Simulation summary

Crystal	Space group	Functional	Remark	Result
Ti₃NbN	Pm3̄m	r2SCAN	-	ΔEf -0.81 eV atom⁻¹
Pd₂Al	Pnma	r2SCAN	-	Pd-4d N(EF) per eV per Pd atom 0.26; Al-3p N(EF) per eV per Al atom 0.40
Ca₁₀Si₃O₁₂(SO₄)₃F₂	P6̄	r2SCAN	has imaginary modes	max. polar LO freq. 1189 1/cm
Cu₂PdSe₃	C2/m	r2SCAN	-	DOS(EF) 0.69 per eV per atom